First-principles data

CoFeO(AsO₄) [C2/c] / a study of an altermagnet's splitting in HSE06 (with r²SCAN's k-mesh correction) (remark: from a coarse k-mesh) / mean altermagnetic splitting in HSE06: 0.077 eV